Task: estimate the r²SCAN result for orthorhombic Ba-Ag-In compound Ba3Ag9In2 [Immm, no. 71].
Answer: N_5d(E_F) of Ba in states/(eV·Ba atom) 0.70, N_4d(E_F) of Ag in states/(eV·Ag atom) 0.037, N_5s(E_F) of In in states/(eV·In atom) 0.085 and N_5p(E_F) of In in states/(eV·In atom) 0.85

Task: estimate the r2SCAN+rVV10 and r2SCAN result for monoclinic barium bismuth phosphide Ba6BiP3 [P21/m, no. 11].
Answer: strongest infrared line wavenumber 184 cm⁻¹, maximum IR mode intensity 745 km/mol, ΣI_IR 4158 km/mol and ω_LO,max 245 cm⁻¹

Task: estimate the r²SCAN result for rhombohedral radium nickel hydride RaNiH6 [R-3m, no. 166].
Answer: energy above the convex hull 0.0 meV atom⁻¹, energy of cohesion 2.83 eV atom⁻¹, ρ 5.09 g/cm^3 and ΔH_f (incl. SOC) -0.316 eV atom⁻¹

Q: What does r²SCAN give for monoclinic Mg-Ga-Al compound MgGa2Al2 [C2/c, no. 15]?
A: The optical absorption per unit volume of a small spherical particle in water between 400 and 700 nm is 3.5 μm²/μm³ and the optical absorption per unit volume of a small spherical particle in water between 700 and 1350 nm is 0.98 μm²/μm³.

Task: estimate the HSE result for BiTeF [P63mc] (+1% biaxial strain in the (0001) plane).
Answer: atomic volume 29 Å^3/atom

Task: estimate the r²SCAN result for Sr2InTaO6 [P21/c].
Answer: equilibrium crystal shape (ECS) elongation 1.01, particle flatness (Wulff model) 1.03, relative area of the most exposed facet family in the Wulff construction 25 %, mean specific surface energy of the Wulff polyhedron 1.332 J m⁻², formation energy ΔE_f for a 5 nm crystallite -2.834 eV atom⁻¹ and Wulff shape sphericity Ψ 0.94

Q: What does r²SCAN give for cubic titanium manganese oxide Ti4Mn2O [Fd-3m, no. 227]?
A: The ρ is 5.61 g/cm^3, the energy of cohesion is 4.93 eV atom⁻¹ and the density of states at the Fermi energy is 0.63 per eV per atom.

Q: What does PET-OMat-S (machine-learned potential) give for orthorhombic Co-Rh-Ni-Al compound Co2RhNi2Al5 [Amm2, no. 38]?
A: The atomic volume is 12 Å^3/atom.

Task: estimate the GGA-PBEsol result for rhombohedral W-Cr compound W7Cr6 [R-3m, no. 166].
Answer: single-crystal elastic constant C33 477.8 GPa, single-crystal elastic constant C44 103.9 GPa, polycrystalline Poisson's ratio ν (Hill average) 0.351, polycrystalline longitudinal sound velocity 5.420 km s⁻¹, aggregate shear-wave velocity V_S 2.598 km s⁻¹ and Debye temperature derived from elastic moduli 363.1 K

Q: What does r2SCAN+rVV10 give for orthorhombic rubidium lutetium cadmium selenide RbLuCdSe3 [Cmcm, no. 63]?
A: The minimum Cd–Se interatomic distance is 2.58 Å, the minimum Lu–Se interatomic distance is 2.85 Å and the minimum Rb–Se interatomic distance is 3.43 Å.

Q: What does HSE06+SOC give for hole carriers in hexagonal zinc molybdenum oxide Zn2Mo3O8 [P63mc, no. 186] (remark: The holes are so heavy that they may hop rather than move in bands, which the calculation assumes)?
A: The thermopower at 300 K for a doping level of 1e+18 cm⁻³ is 808 uV/K, the thermopower at 300 K for a doping level of 1e+19 cm⁻³ is 610 uV/K, the thermopower at 300 K for a doping level of 1e+20 cm⁻³ is 411 uV/K and the thermopower at 300 K for a doping level of 1e+21 cm⁻³ is 211 uV/K.

Q: What does rev-vdW-DF2 give for tetragonal Ir-Pt-Al compound Ir2PtAl3 [P4/mmm, no. 123]?
A: The atomic volume is 14 Å^3/atom.

Q: What does r²SCAN give for tetragonal Ta-Cu-Zn compound TaCuZn [I4mm, no. 107]?
A: The bare Drude plasma energy is 6.03 eV, the unscreened plasma energy (minimum over polarisation directions) is 4.72 eV, the energy of the lowest plasmon mode is 17.98 eV, the plasmonic quality factor −ε_1/ε_2 at 633 nm is 0.16, the α_s (opaque sample) is 40 % and the visible light transmission (VLT) through a 10 nm film is 37 %.

Q: What does r²SCAN give for tetragonal Nb-Al-W compound Nb2AlW12 [I4/m, no. 87] (+4.5% shear deformation between [110] and [001])?
A: The average nearest-neighbour interatomic distance is 2.687 Å, the minimum first-shell coordination distance d_min of Nb is 2.707 Å and the maximum first-shell Nb–neighbour separation r_max is 3.233 Å.

Task: estimate the rVV10 result for Hf5S3Se5Te2 [P3m1] (+1.5% biaxial strain in the (0001) plane).
Answer: minimum optical phonon frequency ω_min at the Γ point (imaginary modes negative) 12.02 cm⁻¹

Q: What does r²SCAN give for YbPdSn [P-62m]?
A: The interband imaginary permittivity ε″ at 3 eV is 10 and the interband imaginary permittivity ε″ at 5 eV is 7.6.

Task: estimate the r2SCAN+U+rVV10 result for triclinic ordered Cs0.5K0.5CoBr4 [P-1, no. 2].
Answer: calculated smallest direct band-gap energy E_g,dir 1.36 eV

Q: What does r²SCAN give for cubic ordered RbHg0.5Cd0.5F3 [Fm-3m, no. 225]?
A: The energy separation between the two highest valence bands is 0.00 eV.

Task: estimate the B1WC result for tetragonal ordered Sc0.5Ga0.5N [P4/nmm, no. 129] (using the ScAlN2 cell parameters).
Answer: calculated minimum direct energy gap 1.376 eV

Task: estimate the r2SCAN+rVV10 with HSE06 band edges result for KNdS2 (0001) [R-3m] deposited on MgB7 (011) [Imma] (remark: 4f levels left out).
Answer: ΔE_v (KNdS2 relative to MgB7) 0.47 eV and ΔE_c (KNdS2 relative to MgB7) 1.39 eV

Q: What does BLYP give for cubic Sc-Fe-Sn compound Sc3FeSn [Pm-3m, no. 221]?
A: The density of states within about 0.2 eV of the Fermi energy is 0.828 states/eV per atom.

Q: What does r2SCAN+U give for triclinic Fe3SnV2(PO4)6 [P1, no. 1]?
A: The formation enthalpy is -2.3 eV atom⁻¹.

Q: What does GGA-PBEsol give for hexagonal titanium niobium aluminum carbide TiNbAlC [P63mc, no. 186]?
A: The atomic volume is 14 Å^3/atom.

Task: estimate the HSE result for K2NiRh2Se6 [C2/m].
Answer: calculated smallest direct band-gap energy E_g,dir 1.27 eV, calculated SOC-corrected band gap 0.87 eV and calculated lowest direct bandgap including spin-orbit interaction 1.10 eV

Task: estimate the GGA-PBEsol result for AgPb2Br5 [C2/c] (at 0.5 GPa).
Answer: minimum optical phonon frequency ω_min at the Γ point (imaginary modes negative) 22.05 cm⁻¹, average high-frequency dielectric constant 6.662 and polarization-averaged long-wavelength refractive index 2.581

Task: estimate the r²SCAN result for BaRh2O6 [P-31m] (remark: With all its spins parallel, the crystal lies 42 meV per spin above this order in r2SCAN, which is far less than in the model. So its spins don't follow the model, and none of these values can be relied on).
Answer: avg. spin mag. moment per Rh (own + induced) 0.65 μB

Task: estimate the HSE result for the (0 0 1) surface plane of orthorhombic dysprosium zirconium sulfide Dy2ZrS5 [Pnma, no. 62] (S-terminated, with 3 S beneath, from the bulk band edges) (remark: 4f levels left out).
Answer: VBM depth below vacuum 6.6 eV

Task: estimate the r²SCAN result for a configurationally random alloy of InTaxNb1−xO4 (x = 0.5) [P2/c, no. 13].
Answer: atomic volume 12 Å^3/atom

Task: estimate the r²SCAN result for monoclinic cobalt gallium tin germanide Co3Ga2SnGe [C2/c, no. 15].
Answer: density of states within about 0.4 eV of the Fermi energy 0.429 states/eV per atom, spin polarisation of the electronic states near the Fermi level -7.73 %, max. atomic spin moment m_s 0.881 μB and enthalpy of mixing ΔH_mix from the Immm end members Co3Ga2Ge2 and Co3Ga2Sn2 6.406 meV atom⁻¹

Task: estimate the r2SCAN+SOC result for W3Fe3N [Fd-3m].
Answer: total spin magnetisation (μ₀M_spin) 1.08 T
In experiments on W3Fe3N (Fd-3m), the saturation moment per atom is 0.326 μB (eta-6 carbide type, polycrystal, 5 K, SQUID magnetometry).

Q: What does HSE give for CaGdAl3O7 [P21]?
A: The calculated band gap is 5.9 eV.

Task: estimate the r2SCAN+rVV10 shifted to the HSE06 gap result for Na5UTe5 [C2/m].
Answer: n (λ = 589 nm, E at 19° to b) 2.25, refractive index (589 nm, 51° from c) 2.61 and refractive index at 589 nm in a direction 32° from the a axis 2.67